Computed values

According to DFT (r2SCAN), RhCu7 (Fm-3m) has a mean atoms-in-molecules (AIM) charge on Rh of -0.45 e and a mean atoms-in-molecules (AIM) charge on Cu of 0.06 e. According to DFT (r2SCAN), HfBi (P213, cubic) has a mean atoms-in-molecules (AIM) charge on Hf of 1.13 e and a mean atoms-in-molecules (AIM) charge on Bi of -1.13 e. At the DFT (r2SCAN) level, Ba3Pd3Sn2 (Pnma, orthorhombic) shows a mean atoms-in-molecules (AIM) charge on Ba of 1.20 e, a mean atoms-in-molecules (AIM) charge on Pd of -1.05 e and a mean atoms-in-molecules (AIM) charge on Sn of -0.22 e. At the DFT (r2SCAN) level, SrCa2SnH2 (Cmcm, orthorhombic) shows a mean atoms-in-molecules (AIM) charge on Sr of 1.37 e, a mean atoms-in-molecules (AIM) charge on Ca of 1.37 e, a mean atoms-in-molecules (AIM) charge on Sn of -2.54 e and a mean atoms-in-molecules (AIM) charge on H of -0.79 e. At the r2SCAN+rVV10 level, C6H6Cl2CuN4 (P-1, triclinic) shows a mean atoms-in-molecules (AIM) charge on Cu of 1.04 e, a mean atoms-in-molecules (AIM) charge on C of 0.22 e, a mean atoms-in-molecules (AIM) charge on N of -0.44 e, a mean atoms-in-molecules (AIM) charge on H of 0.11 e and a mean atoms-in-molecules (AIM) charge on Cl of -0.62 e. At the DFT (r2SCAN) level, Y2MgCu4Ga3 (P-4m2) shows a mean atoms-in-molecules (AIM) charge on Y of 1.72 e, a mean atoms-in-molecules (AIM) charge on Mg of 1.49 e, a mean atoms-in-molecules (AIM) charge on Cu of -0.87 e and a mean atoms-in-molecules (AIM) charge on Ga of -0.49 e. According to r2SCAN+U, Ba3Fe2O5Br2 (I213, cubic) has a mean atoms-in-molecules (AIM) charge on Ba of 1.58 e, a mean atoms-in-molecules (AIM) charge on Fe of 1.75 e, a mean atoms-in-molecules (AIM) charge on O of -1.34 e and a mean atoms-in-molecules (AIM) charge on Br of -0.79 e. At the r2SCAN+rVV10 level, C10H8N2O3S (P-1, triclinic) shows a mean atoms-in-molecules (AIM) charge on C of 0.21 e, a mean atoms-in-molecules (AIM) charge on H of 0.17 e, a mean atoms-in-molecules (AIM) charge on O of -1.41 e, a mean atoms-in-molecules (AIM) charge on N of -1.32 e and a mean atoms-in-molecules (AIM) charge on S of 3.45 e. At the DFT (r2SCAN) level, TlRe6Se8Cl3 (P-1, triclinic) shows a mean atoms-in-molecules (AIM) charge on Tl of 0.76 e, a mean atoms-in-molecules (AIM) charge on Re of 0.79 e, a mean atoms-in-molecules (AIM) charge on Se of -0.46 e and a mean atoms-in-molecules (AIM) charge on Cl of -0.61 e. According to DFT (r2SCAN), La2MgPd4Ge3 (P-4m2, tetragonal) has a mean atoms-in-molecules (AIM) charge on La of 1.58 e, a mean atoms-in-molecules (AIM) charge on Mg of 1.51 e, a mean atoms-in-molecules (AIM) charge on Pd of -0.99 e and a mean atoms-in-molecules (AIM) charge on Ge of -0.24 e. According to r2SCAN+U, Cu2OF2 (Fddd, orthorhombic) has a mean atoms-in-molecules (AIM) charge on Cu of 1.30 e, a mean atoms-in-molecules (AIM) charge on O of -1.15 e and a mean atoms-in-molecules (AIM) charge on F of -0.72 e. At the DFT (r2SCAN) level, BaSrPdO3 (Imm2, orthorhombic) shows a mean atoms-in-molecules (AIM) charge on Ba of 1.50 e, a mean atoms-in-molecules (AIM) charge on Sr of 1.58 e, a mean atoms-in-molecules (AIM) charge on Pd of 0.71 e and a mean atoms-in-molecules (AIM) charge on O of -1.26 e.